Calculated properties

AgAlGeS$_{4}$ [P1, triclinic]
functional: PBEsol
remark: doubtful: the gap is so narrow that the bands may be inverted
harmonic average of the effective mass of holes over crystal directions: 1.068 m_0